Computed values

According to r²SCAN, orthorhombic MnFe4Co2Al intermetallic (space group Pmma, #51) has a total magnetic moment of 0.00 μB per formula unit.

According to r2SCAN+U, triclinic vanadium oxide V7O13 (space group P1, #1) has a total magnetic moment of 9.0 μB per formula unit.

According to r2SCAN+rVV10, orthorhombic RbPbCl3 (rubidium lead trichloride) (space group Amm2, #38) has a total magnetic moment of 0.00 μB per formula unit.

According to r2SCAN+rVV10, rhombohedral Te4O9 (space group R-3, #148) has a total magnetic moment of 0.00 μB per formula unit.

According to r²SCAN, cubic V6PtBe intermetallic (space group Pm-3, #200) (remark: the magnetic order is undecided) has a total magnetic moment of 0.00 μB per formula unit.

According to rev-vdW-DF2, CdZnIn4Sn2As8 (space group C2) has a total magnetic moment of 0.00 μB per formula unit.

At the r²SCAN level, cubic CrMnBeAl intermetallic (space group F-43m, #216) shows a total magnetic moment of 0.00 μB per formula unit.

At the HISS level, tetragonal ZrTaFe2 intermetallic (space group P4/mmm, #123) (remark: other calculations of this phase find no net moment) shows a total magnetic moment of 3.57 μB per formula unit.

At the r2SCAN+D4 level, hexagonal CsMnBr3 (cesium manganese tribromide) (space group P6_3/mmc, #194) (remark: in its own antiferromagnetic order) shows a total magnetic moment of 0.00 μB per formula unit.

At the r2SCAN+D4 level, rhombohedral Y6BiTe7I7 (space group R32, #155) shows a total magnetic moment of 0.00 μB per formula unit.

At the r2SCAN+rVV10 level, PtGa2SiS6 (space group P42/m) shows a total magnetic moment of 0.00 μB per formula unit.

According to r²SCAN, rhombohedral hafnium titanium chromium nitride HfTi2Cr2N5 (space group R3m, #160) (remark: another spin order may be lower) has a total magnetic moment of 4.5 μB per formula unit.

According to r²SCAN, Sc3WRe5 (space group R-3m) has a total magnetic moment of 0.00 μB per formula unit.

According to HSE06, orthorhombic lithium silver oxide LiAg3O2 (space group Ibam, #72) has a total magnetic moment of 0.00 μB per formula unit.

At the HSE06+D3 level, 4H-SnSe2 (space group P63mc) shows a total magnetic moment of 0.00 μB per formula unit.

According to r²SCAN, La2MgSnO6 (space group R-3) has a total magnetic moment of 0.00 μB per formula unit.

At the r²SCAN level, YNi4Ga2 (space group P42/mnm) shows a total magnetic moment of 0.00 μB per formula unit.

At the r²SCAN level, hexagonal TaN (tantalum mononitride) (space group P-6, #174) shows a total magnetic moment of 0.00 μB per formula unit.

According to r²SCAN, trigonal holmium copper germanide Ho2CuGe3 (space group P3m1, #156) (remark: 4f moments left out) has a total magnetic moment of 0.00 μB per formula unit.

At the r2SCAN+rVV10 level, cubic Hg3Te2F2 (space group I2_13, #199) shows a total magnetic moment of 0.00 μB per formula unit.

At the r²SCAN level, rhombohedral nickel mercury lead sulfide Ni3HgPbS2 (space group R-3m, #166) shows a total magnetic moment of 0.00 μB per formula unit.

According to r²SCAN, orthorhombic barium magnesium uranium nitride BaMg2UN4 (space group Fmm2, #42) has a total magnetic moment of 0.00 μB per formula unit.

At the PBE0 level, CsRb2CoO4 (space group I-4m2) (remark: another spin order may be lower) shows a total magnetic moment of 4.0 μB per formula unit.

According to r2SCAN+rVV10, orthorhombic BAsH4 (space group Amm2, #38) has a total magnetic moment of 0.00 μB per formula unit.